Calculated properties

[r2SCAN meta-GGA] rhombohedral Ca3Gd4O9 [R3]: formation energy = -3.4 eV per atom
[r2SCAN meta-GGA] cubic YScAgGa [F-43m]: wavelength of the reflectance dip = 400 nm, dip reflectance = 41 %
[HISS] K2CuF2Br2 [C2/m]: lowest zone-centre optic mode frequency (negative when imaginary) = -46.09 cm^-1
[r2SCAN meta-GGA] orthorhombic Cr2IrPt [Pmm2]: total magnetic moment per atom = 0.0 μ_B/atom
[r2SCAN meta-GGA] monoclinic Sr4RhAg [C2/c]: average volume per atom = 35 Å3/atom
[r2SCAN meta-GGA] cubic EuPdSi [P213]: local magnetic moment on Eu = 6.80 μ_B
[r2SCAN+rVV10] Cs2Mg3SnAs4 [Cm]: number of electrons in occupied 5p states per Cs atom = 6.0, barycentre of the filled part of the Cs 5p band referenced to the valence band edge Ev = -9.05 eV, number of electrons in occupied 5s states per Sn atom = 1.3, barycentre of the filled part of the Sn 5s band referenced to the valence band edge Ev = -7.88 eV, number of electrons in occupied 5p states per Sn atom = 2.3, number of electrons in occupied 4s states per As atom = 1.8
[r2SCAN meta-GGA] LaCoC [P21/c]: modulus of elasticity in shear = 44.0 GPa, Young modulus = 118 GPa, ν = 0.34, density ρ = 7.46 g/cm^3, bulk modulus of elasticity = 111 GPa, universal anisotropy factor AU = 1.7
[r2SCAN meta-GGA] monoclinic Cu2Ti3O8 [C2/m]: centroid of the Cu-projected phonon DOS = 186 cm^-1, centroid of the Ti-projected phonon DOS = 280 cm^-1, centroid of the O-projected phonon DOS = 445 cm^-1
[HSE06 hybrid DFT] Rh4Ni [I4/m], at 2.5 GPa: lowest zone-centre optic mode frequency (negative when imaginary) = 135.2 cm^-1
[r2SCAN meta-GGA] monoclinic Cu2Ga2SeS3 [C2], Se 3d core level, reference: 2H-NbSe2, in space group 194: electron binding energy with the valence band edge Ev taken as zero = 54.48 eV, XPS chemical shift = 1.38 eV, core-level shift excluding final-state screening = 0.70 eV, final-state contribution to the core-level shift = 0.68 eV
[r2SCAN meta-GGA] tetragonal LiSc2CuGaH [P4/nmm]: total magnetic moment per atom = 0.0 μ_B/atom
[r2SCAN meta-GGA] monoclinic Hf4Fe2Al5 [P2/m]: T_MFA = 470 K, paramagnetic Curie–Weiss temperature = 470 K, magnon bandwidth W = 603 meV
[r2SCAN meta-GGA] Tl2Hf7N6 [R-3m]: computed band-gap energy = 0.0 eV
[r2SCAN meta-GGA] NiIr [C2/m]: density of states at the Fermi energy including spin-orbit interaction = 1.07 per eV per atom, cohesive energy including spin-orbit coupling = 5.48 eV per atom
[r2SCAN+rVV10] monoclinic CuPdCl6 [C2/m]: electron effective mass m* (in-plane) = 4.0 m_0, DOS effective mass md* of the conduction band = 12 m_0, effective density of states at the conduction band edge at 300 K = 1.1e+21 cm⁻³, ΔE to next CB (same spin) = 0.00 eV, hole effective mass = 1.7 m_0, in-plane mh* = 1.1 m_0
[r2SCAN+rVV10] hexagonal BaCaAs2 [P-6m2], at 300 K: 3rd-order/2nd-order force ratio in percent for thermal displacements with classical statistics = 21, 4ph percentage of the scattering rate of heat-carrying modes = 7, wave-like tunneling share of κL in percent = 1
[r2SCAN meta-GGA] trigonal Ag5Pb2O6 [P-31m]: C_abs/V of a small sphere in water (400–700 nm) = 9.7 μm²/μm³, C_abs/V of a small sphere in water (700–1350 nm) = 2.6 μm²/μm³
[r2SCAN+rVV10] orthorhombic tin monosulfide (SnS) [Fddd]: energy above the hull (EAH) = 62 meV/atom, E_coh per atom = 3.73 eV per atom, density ρ = 5.07 g/cm^3, SOC-corrected formation energy = -0.449 eV per atom; vs measured: SnS (Pnma): cohesive energy = 3.53 eV per atom (heats of formation), formation enthalpy = -105 kJ/mol; SnS (orthorhombic, Pnma): density = 5.22 g/cm³ (298 K)
[r2SCAN meta-GGA] trigonal RbKTeF6 [P3]: average volume per atom = 17 Å3/atom
[r2SCAN meta-GGA] Co4Ni [Immm], +2.4% biaxial strain in the (100) plane, other dimensions held: total magnetic moment per atom = 1.7 μ_B/atom
[r2SCAN meta-GGA] orthorhombic ScHf5Co6 [Immm]: orbital-resolved DOS at EF for Sc 3d (eV⁻¹ per Sc atom) = 0.32, orbital-resolved DOS at EF for Hf 5d (eV⁻¹ per Hf atom) = 0.40, orbital-resolved DOS at EF for Co 3d (eV⁻¹ per Co atom) = 0.14
[r2SCAN meta-GGA] zircon (ZrSiO4): centre of the most intense infrared absorption band = 868 cm^-1, band strength A of the most intense IR absorption = 2536 km/mol, sum of IR intensities = 6304 km/mol, highest polar LO phonon frequency = 1100 cm^-1
[r2SCAN meta-GGA] monoclinic Ag12Zn2Ga5 [C2/m]: density of electronic states at εF = 0.29 per eV per atom
[rVV10] C18H12CuS12 [P-1]: density of states within about 0.4 eV of the Fermi energy = 0.141 states/eV per atom
[r2SCAN+U+rVV10] monoclinic PdCrBr6 [C2/m]: average volume per atom = 28 Å3/atom
[r2SCAN meta-GGA] tetragonal Y3Pt12Zn [P4/mmm]: reflectance (λ = 450 nm) = 66 %, reflectance (λ = 550 nm) = 58 %, reflectance (λ = 633 nm) = 50 %, reflectance (λ = 650 nm) = 49 %
[r2SCAN+rVV10] Rb2U3SnS8 [R3m]: energy above the hull (EAH) = 83 meV/atom, E_coh per atom = 4.91 eV per atom, density ρ = 4.63 g/cm^3, SOC-corrected formation energy = -1.503 eV per atom
[HSE06 hybrid DFT] Ni3Sn-type Ti3In, Ti-site Bi (Bi_Ti), 1 in 18 (remark: doubtful: it includes the strain energy of another functional's geometry): substitution energy = 0.8 eV
[r2SCAN+rVV10] RbAgPuCl6 [P-31c]: total magnetic moment per atom = 0.4 μ_B/atom
[r2SCAN meta-GGA] cubic ScCrF6 [Fm-3m] (remark: the magnetic order is undecided): total magnetic moment per atom = 0.4 μ_B/atom
[r2SCAN meta-GGA] Sr2Au3InAl4 [P-4m2]: reflectance (λ = 450 nm) = 50 %, reflectance (λ = 550 nm) = 60 %, reflectance (λ = 633 nm) = 63 %, reflectance (λ = 650 nm) = 63 %